Simulation summary

At the r2SCAN level, NaYbP2S6 in P-1 shows a bulk-to-shear modulus ratio of 1.84, a longitudinal wave speed cL of 3.72 km/s, a transverse wave speed cT of 2.09 km/s, a mean sound speed of 2.32 km/s, a Debye temperature TD of 245 K and a lower limit of lattice thermal conductivity of 0.55 W/mK.

According to r2SCAN, Sc2Au4ZnSn in R-3m (remark: metallic, and in good metals electrons carry most of the heat) has a bulk-to-shear modulus ratio of 5.71, a longitudinal wave speed cL of 3.43 km/s, a transverse wave speed cT of 1.29 km/s, a mean sound speed of 1.47 km/s, a Debye temperature TD of 165 K and a lower limit of lattice thermal conductivity of 0.48 W/mK.